Simulation summary

Task: estimate the MS-B86bl result for Cd3Sn3Se2Te4 (space group C2/m, monoclinic).
Answer: enthalpy of formation -0.28 eV per atom

Q: What does MACE-MPA-0 (machine-learned potential) give for SnPbBiSbO4Cl2 (space group Amm2, orthorhombic) (1 + 1 superlattice)?
A: The K0 is 36 GPa.

Q: What does HSE06 give for the Te 3d5/2 XPS peak of 2H-molybdenum ditelluride?
A: The binding energy below the valence band edge is 569.36 eV.

Q: What does SevenNet-l3i5 (machine-learned potential) give for IrCo2Ni2 (space group P4/n, tetragonal) (2 + 2 superlattice)?
A: The enthalpy of formation is -0.03 eV per atom.